DFT results

compound	space group	functional	result
Cu₅Al₅Pb₂	Cmmm, No. 65	r²SCAN	cell volume V (Z = 2) 406.6 Å³
K3ClBr2	P-3m1	vdW-DF3-opt2	cell volume V 198.9 Å³; number of formula units Z 1
MgZn2O3	Cmc21	r²SCAN	cell volume V 283.4 Å³; number of atoms in the cell 24
BaZrAs₂O₈	C2/m, No. 12	PBEsol	cell volume V 382.2 Å³; number of formula units Z 2